| crystal | symmetry | case | theory | remark | result |
|---|---|---|---|---|---|
| NiPt2Ag | R3m | - | r²SCAN | - | width of hyperbolic range 0.00 eV; mean interband ε2 from 800 to 2500 nm 33 |
| monoclinic CsRb3Tl2F6 | C2/m, #12 | - | r2SCAN+SOC | - | valence spin splitting 0.00 meV; valence spin splitting coefficient α 0.00 eV Å; conduction spin splitting 0.00 meV; conduction spin splitting coefficient α 0.00 eV Å |
| orthorhombic CaFeNiSi2 | F222, #22 | - | SevenNet-0 (machine-learned potential) | - | shear modulus (Hill average) 42.53 GPa; Young's modulus (Hill average) 112.3 GPa; highest zone-centre vibration of the computed cell 378.3 cm⁻¹; energy relative to the I-4m2 order -0.297 meV/atom; Poisson's ratio (Hill average) 0.320; longitudinal speed of sound in a polycrystal 5.934 km/s |
| monoclinic Sb2S3 | C2/m, #12 | Sb_S defect, 4i site at (0.43, 0, 0.15), under the growth conditions most favorable for the defect | r2SCAN+rVV10 with HSE06 band edges | - | formation energy with Fermi level in mid gap 0.26 eV |
| monoclinic Ca2Au3Zn2 | C2/m, #12 | - | r²SCAN | - | states at the Fermi level 0.49 per eV per atom |
| Sr2CoRu3Si4 | P-4m2 | - | r²SCAN | - | absorption of a small sphere in water (400 to 700 nm) 17 μm²/μm³; absorption of a small sphere in water (700 to 1350 nm) 8.6 μm²/μm³ |
| monoclinic PtAl2Br8 | C2/m, #12 | - | r2SCAN+rVV10 | - | volume 31.3 Å³/atom |
| KScO2 | R-3m | (10-14) surface, ending in O over KSc | r²SCAN | - | outer atoms move out from slab middle (O) -0.10 Å |
| orthorhombic La3Cu | Pnma, #62 | - | r²SCAN | - | formation energy -0.07 eV/atom |
| tetragonal V4MoFe | P4/mmm, #123 | - | r²SCAN | - | density 7.37 g/cm³ |
| Sr2GaSbO6 | I4/m | (100) surface, ending in 2 O over Sr2GaSbO2 | r²SCAN | - | filled surface states above valence top 0.72 eV; empty surface states below conduction bottom 0.11 eV; tensile surface stress averaged over directions 0.5 N/m |
| trigonal Mg2In2Se5 | P-3m1, #164 | Zn_In defect | r2SCAN+rVV10 with HSE06 band edges | - | unpaired electrons (charge +1) 0.00; unpaired electrons (charge 0) 1; unpaired electrons (charge -1) 0.00 |
| trigonal CrFe7Al4 | P-3m1, #164 | - | r²SCAN | - | field gradient Vzz (Cr) 2.20 ×10²¹ V/m²; field gradient's asymmetry (Cr) 0.00; quadrupole coupling size (Cr) 7.97 MHz; highest NQR line (Cr) 3.99 MHz |
| monoclinic Tl2HfSe3 | P21/m, #11 | - | HSE | - | calculated least direct gap 1.09 eV; calculated band gap with spin-orbit coupling 0.82 eV; calculated least direct gap with spin-orbit coupling 1.06 eV |
| tetragonal Ba2PdBi5 | I4mm, #107 | - | r2SCAN+rVV10 | - | electrons per atom (filled shells, Bi 6p) 3.6; band centre from the Fermi level (filled shells, Bi 6p) -2.34 eV |
| tetragonal BaSn2Sb2 | I4/mmm, #139 | - | r2SCAN+rVV10 | - | reflectance (450 nm) 55 %; reflectance (550 nm) 53 %; reflectance (633 nm) 55 %; reflectance (650 nm) 54 % |
| Ti2Ta3Nb4WS16 | P-6m2 | - | r2SCAN+rVV10 | the magnetic order is undecided | largest atomic moment 0.66 μB; magnetisation 0.04 T; size of the spin polarisation at Fermi level 53 %; lead of parallel spins over the best other order 2.4 meV per magnetic atom |
| hexagonal CsCa(CO3)F | P-62m, #189 | conduction-band electrons | r2SCAN+SOC | - | highest power factor over relaxation time (300 K) 3.1 ×10¹⁰ W/(m K² s); highest power factor over relaxation time (600 K) 8.2 ×10¹⁰ W/(m K² s); highest power factor over relaxation time (900 K) 13 ×10¹⁰ W/(m K² s) |
| AlBiO3 | C2/m | -2% biaxial strain in the (001) plane | PET-OMat-S+D3(BJ) (machine-learned potential) | - | energy relative to the unstrained cell 4.249 meV/atom; mean in-plane stress, positive in tension -2.762 GPa |
| Zn4Se3S | R3m | electrons | r2SCAN+SOC | - | Seebeck coefficient at 300 K (doping 1e+18 per cm³) -251 μV/K; Seebeck coefficient at 300 K (doping 1e+19 per cm³) -92 μV/K; Seebeck coefficient at 300 K (doping 1e+20 per cm³) -25 μV/K |
| tetragonal Cs3Sr2I2Cl5 | I4/mmm, #139 | - | r2SCAN+rVV10 shifted to the HSE06 gap | - | refractive index at long wavelengths 1.68; electronic permittivity 2.84; refractive index at 589 nm 1.71; birefringence at long wavelengths 0.017; birefringence at 589 nm 0.019; Abbe number 35 |
| Pt3AuB | R-3m | - | r²SCAN | - | states at the Fermi level per eV per atom of its element (Pt 5d) 0.30; states at the Fermi level per eV per atom of its element (Au 5d) 0.17; states at the Fermi level per eV per atom of its element (B 2p) 0.14 |
| triclinic PdSb2F12 | P-1, #2 | - | r2SCAN+SOC | The undoped crystal's own electrons and holes change the coefficient by 10 μV/K or more up to 10¹⁹ per cm³ at 600 K and up to 10²⁰ at 900 K, and the second set's often at heavier doping and lower temperature too. Those values, of which some even have their sign reversed, hang on the gap, and on giving electrons and holes the same relaxation time. r2SCAN usually makes a gap too narrow. HSE06 gives these bands a gap of 2.87 eV; The holes are so heavy that they may hop rather than move in bands, which the calculation assumes | undoped carriers of each sign (600 K) 6.7e+17 per cm³; undoped carriers of each sign (900 K) 1.4e+19 per cm³ |
| orthorhombic SrTiO3 | Imma, #74 | V_Ti defect | r2SCAN with HSE06 band edges | further charges may be stable; By its imaginary polar vibration the perfect crystal would distort at 0 K, and these numbers are for the undistorted form | emission width at 300 K (electron capture at charge +1) 0.78 eV |